Within DFT (PBEsol), intermetallic FePtCuNi2 (Pm) (Pm site ordering, fraction of unlike pairs = 43%) is found to have a mass density of 11.97 g cm⁻³, an avg. NN distance rNN of 2.480 angstrom, an a-axis length of 4.501 angstrom, a lattice parameter b of 2.595 angstrom, a unit-cell edge length c of 10.37 angstrom and a β (conventional cell) of 98.41 degrees.

Within r2SCAN+rVV10, matlockite-type barium fluorobromide (at T = 300 K) is found to have a median MFP of heat-carrying phonons of 13 nm, a median group velocity vg of the heat carriers of 1.7 km s⁻¹ and a median phonon lifetime (heat-carrying modes) of 7.7 ps.

(H3O)CdCl3 (Pnma) was studied in r2SCAN+rVV10, where its Bader partial charge averaged over Cd sites equals 1.23 e, its Bader partial charge averaged over O sites equals -1.19 e, its Bader partial charge averaged over H sites equals 0.64 e and its Bader partial charge averaged over Cl sites equals -0.65 e.

Within r2SCAN+rVV10, PtAu2F8 (P-1) (at 300 K) is found to have a median phonon group velocity (heat-carrying modes, κ_max direction) of 1.4 km s⁻¹ and a median lifetime of heat-carrying phonons along the direction of highest thermal conductivity of 6.3 ps.

Cd on Ag's site in KAgO (I4/mmm) was studied in r2SCAN with HSE06 band edges, where its ZPL energy for hole capture by the 0 charge state equals 2.00 eV, its dFC (hole capture, initial charge state 0) equals 0.54 eV, its mean phonon energy Eph for capture of a hole by the 0 charge state equals 38 meV, its lower bound on the Huang–Rhys factor S for hole capture in charge state 0 equals 14.0, its classical energy barrier for hole capture by multiphonon emission at charge 0 equals 1.00 eV and its PL band maximum ħω_max for radiative capture of a VBM hole in charge state 0 equals 1.46 eV.

F on Se's site in Mg3TeSe2 (Cc) (site 4a at 0.39 0.25 0.63, in the growth that favours it most) was studied in r2SCAN+rVV10 with HSE06 band edges, where its energy of formation for net charge +1 with the electron chemical potential at the VBM equals -0.47 eV, its energy of formation for net charge 0 with the electron chemical potential at the VBM equals 1.97 eV, its energy of formation for net charge -1 with the electron chemical potential at the VBM equals 4.56 eV and its energy of formation for net charge -2 with the electron chemical potential at the VBM equals 8.31 eV.

Within r2SCAN+rVV10, Fm-3m TaN(100) on Pnma CaSc2O4(001) is found to have a shortest interfacial contact distance of 2.11 angstrom and an interface dipole potential step ΔV of 0.767 eV.

Within PBEsol+D3, RbLiGeF6 (P312) (+2% biaxial strain parallel to (11-20)) is found to have a volume per atom of 15.3 Å^3/atom.